Simulation summary

TiSnO4 (I-4m2) by PET-OMat-S+D3(BJ) (machine-learned potential) → mixing enthalpy with respect to I41/amd TiO2 and I41/amd SnO2 47.90 meV/atom